{"formula": "trigonal CaF6Ni2", "sg": "P-31m", "xc": "r2SCAN+U", "energy above hull [meV/atom]": 15, "density [g/cm³]": 3.95}
{"formula": "delafossite CuO2Sc", "sg": "R-3m", "xc": "r²SCAN", "energy above hull [meV/atom]": 12, "cohesive energy [eV/atom]": 5.99, "density [g/cm³]": 4.59}
{"formula": "orthorhombic CoFrO2", "sg": "Cmcm", "xc": "r2SCAN+U", "energy above hull [meV/atom]": 17, "density [g/cm³]": 5.58, "formation energy with spin-orbit coupling [eV/atom]": -1.346}
{"formula": "triclinic Hf2N2O", "sg": "P1", "xc": "r²SCAN", "energy above hull [meV/atom]": 5, "cohesive energy [eV/atom]": 7.49, "density [g/cm³]": 10.49, "formation energy with spin-orbit coupling [eV/atom]": -2.461}